ordered W0.25Mo0.75 (Fm-3m) was studied in r2SCAN meta-GGA, where its imaginary dielectric function ε2 (interband only) at 0.5 eV equals 42, its imaginary dielectric function ε2 (interband only) at 0.75 eV equals 27, its imaginary dielectric function ε2 (interband only) at 1 eV equals 24, its imaginary dielectric function ε2 (interband only) at 1.25 eV equals 20, its imaginary dielectric function ε2 (interband only) at 1.5 eV equals 22 and its imaginary dielectric function ε2 (interband only) at 2 eV equals 27.
Within r2SCAN+D3(BJ), S7Ta2TeW2 (P1) is found to have an a-axis length of 3.234 Å, a b lattice parameter of 5.716 Å and a c lattice constant of 13.12 Å.
Within PET-OMat-S (machine-learned potential), hexagonal NV2 is found to have a volume per atom of 10.6 Å³ per atom.
aluminum titanium nitride (Al2TiN3) (Cmmm) was studied in r2SCAN-L, where its DOS within ~0.4 eV of EF equals 0.198 states/eV per atom.
Within r2SCAN meta-GGA, pseudobrookite-type O5Sc2Ti ((001) biaxial strain, ε = +0.8%) is found to have a CBM effective mass of 3.71 m0.
Within PET-MAD-S 1.6 (machine-learned potential), yttrium gallium oxide (YGaO3) (R32) is found to have a lowest q = 0 optical phonon frequency ν_opt (minus sign if imaginary) of 135.5 cm-1.
Y2Fe3Ru (R-3m) was studied in r2SCAN meta-GGA, where its E_f equals -0.12 eV atom⁻¹.
potassium manganese molybdenum oxide (K4MnMo4O15) (P-3) was studied in r2SCAN+U, where its ratio of bulk modulus to shear modulus equals 2.20, its longitudinal sound velocity equals 4.27 km/s, its vt equals 2.27 km/s, its mean sound velocity vm equals 2.54 km/s, its characteristic Debye temperature Θ equals 301 K and its glass limit of κ_lat equals 0.78 W m-1 K-1.
In experiments on O2Si (P3221), the band gap is 9.0 eV (quartz, approximate). Within HISS, α-quartz O2Si (P3221) is found to have a calculated max. energy gap near EF of 8.898 eV and a calculated gap between the highest occupied and lowest unoccupied levels of 8.898 eV.
Within r2SCAN+rVV10, Rb4Sr2TiAs4 (Cc) is found to have a minimum Ti–As interatomic distance of 2.46 Å, a minimum Sr–As interatomic distance of 3.13 Å and a minimum Rb–As interatomic distance of 3.34 Å.
Within HSE06 hybrid DFT, F6Hg3SiTe2 (C2/m) is found to have a calculated E_gap of 3.06 eV.
Within MACE-MPA-0 (machine-learned potential), Cd2MgZn3Se6 (P1) is found to have a lowest q = 0 optical phonon frequency ν_opt (minus sign if imaginary) of 40.96 cm-1.
thallium cobalt oxide (TlCo2O4) (P2/m) was studied in r2SCAN+U, where its minimum Co–O interatomic distance equals 1.86 Å and its minimum Tl–O interatomic distance equals 2.75 Å.
CdSO3 (P21/c) was studied in r2SCAN + spin-orbit coupling, where its valence-band spin splitting Δv equals 0.00 meV, its k-linear spin-splitting coefficient of the valence band equals 0.00 eV Å, its spin splitting of the conduction band equals 0.00 meV and its spin-splitting coefficient α for conduction electrons equals 0.00 eV Å.
Within r2SCAN+U+rVV10, tungsten molybdenum oxide (W2MoO7) (P1) is found to have a calculated direct gap Eg^dir of 0.86 eV.
When TiAl (P4/mmm) is measured, the formation enthalpy is -75 kJ/mol. TiAl (Pnma) was studied in r2SCAN-L, where its E_f equals -0.42 eV atom⁻¹.